crystal	space group	system	observed	method	remark	result
wurtzite MgTe	P63mc	-	band gap = 3.49 eV (β, wurtzite, direct)	HSE06 hybrid DFT	-	theoretical band gap 3.3 eV
Y3Rh2Si4	C2/m	-	-	r2SCAN meta-GGA	-	ε2 at 3 eV excluding the intraband (Drude) term 12; ε2 at 5 eV excluding the intraband (Drude) term 8.7
cubic lead sulfide (100) on an orthorhombic arsenic pentoxide (100) substrate	-	-	-	r2SCAN+rVV10	-	W_sep 0.99 J/m²; d_min (film–substrate) 2.31 Å; potential step due to the interface dipole -2.18 eV
LaSmRh4Si4	Cmmm	-	-	PBEsol+DMFT	-	effective mass enhancement 1.043
Na3Sn2ClF6	R-3c	-	-	BLYP	-	theoretical min. direct gap 3.57 eV
Cs2PbBe2Se4	C2/m	-	-	HSE06 hybrid DFT	-	theoretical band gap 1.8 eV
Zn2VIO7	Pc	-	-	r2SCAN meta-GGA	-	stiffness matrix element C44 33.4 GPa; stiffness matrix element C55 32.8 GPa; stiffness matrix element C66 36.1 GPa; stiffness matrix element C15 17.2 GPa; stiffness matrix element C25 1.0 GPa; stiffness matrix element C35 3.4 GPa
Na8Al6HSi6O26F	P1	(1-10) surface	-	r2SCAN meta-GGA	-	surface energy per unit area 1.1 J/m²
CsKS3	Cmc21	-	-	r2SCAN+rVV10	-	density of states effective mass for electrons 1.0 mₑ; effective conduction band density of states (300 K) 2.7e+19 per cm³; energy difference between the first and second conduction bands 0.89 eV; effective hole mass 5.1 mₑ; mh* (DOS) 6.8 mₑ; valence band effective density of states Nv at 300 K 4.5e+20 per cm³
Co2Cr3O12	Pbcn	-	-	r2SCAN+U	-	Cr–O nearest-neighbor distance 1.62 Å; Co–O nearest-neighbor distance 1.85 Å
BaCu2SnGe	P4/nmm	119Sn Mössbauer spectrum	-	r2SCAN meta-GGA	-	isomer shift (IS) at the Sn site relative to CaSnO3 or SnO2 2.08 mm/s; tin quadrupole splitting Δ 1.55 mm/s; Sn-site Vzz -18.7 ×10²¹ V/m²; EFG asymmetry (Sn) 0.00
PbO2	Pnma	-	bulk modulus = 225 GPa (PbCl2 type)	r2SCAN meta-GGA	-	compression modulus 111 GPa
1T-NbTe2	P-3m1	-1% uniaxial strain along [1-100]	-	r2SCAN+D3(BJ)	-	minimum optical phonon frequency ω_min at the Γ point (imaginary modes negative) 112.3 1/cm
AsTeS2	P1	-	-	r2SCAN meta-GGA	signs depend on the cell's orientation	frequency-doubling coefficient d14 -9.07 pm/V; frequency-doubling coefficient d12 -6.75 pm/V; frequency-doubling coefficient d16 -2.95 pm/V; frequency-doubling coefficient d31 1.16 pm/V
Zr5Au4Al	P4/mmm	-	-	r2SCAN meta-GGA	-	average volume per atom 19 Å³/atom
Ca3HfZr2N6	C2/m	V_N center, 4i site at (0.17, 0, 0.06), under the growth conditions most favorable for the defect	-	r2SCAN with HSE06 band edges	further charges may be stable	defect formation enthalpy with the Fermi energy at midgap -1.00 eV
Sc2Te3	R-3	-	-	r2SCAN+rVV10	-	Sc root mean square displacement (1D RMSD) at 298 K 0.100 Å; Te root mean square displacement (1D RMSD) at 298 K 0.098 Å
double perovskite Ba2ZnWO6	-	-	-	r2SCAN meta-GGA	-	highest ν_NQR(O) 0.577 MHz
MoPd2Si3	Pmc21	(010) face, 18.3 Å thick	-	r2SCAN meta-GGA	-	theoretical band gap 0.0 eV
Zr6PdAu5	C2/m	-	-	r2SCAN meta-GGA	-	Pd-site Vzz 3.26 ×10²¹ V/m²; EFG asymmetry (Pd) 0.68; modulus of the palladium nuclear quadrupole coupling e²Qq/h 52.0 MHz; highest ν_NQR(Pd) 14.5 MHz
YSc4InN6	Pm	-	-	HSE06 hybrid DFT	-	ρ 5.372 g/cc; mean nearest-neighbor separation 2.244 Å; cell parameter a 5.628 Å; unit-cell parameter b 3.245 Å; unit-cell parameter c 7.914 Å; β angle of the conventional unit cell 90.11 deg
Nb2AsP	Pmn21	-	-	r2SCAN meta-GGA	-	average volume per atom 17 Å³/atom
Ba3AlP3	Cmce	-	-	r2SCAN+rVV10	-	shear elastic modulus 20.8 GPa; Young modulus 54.0 GPa; ν 0.30; ρ 4.17 g/cc; hydrostatic bulk modulus 45.0 GPa; universal anisotropy index A^U 0.47
Rb2LiRuCl6	P-3m1	-	-	HSE06 hybrid DFT	-	largest unsigned sphere-projected magnetic moment among ruthenium sites 0.77 μ_B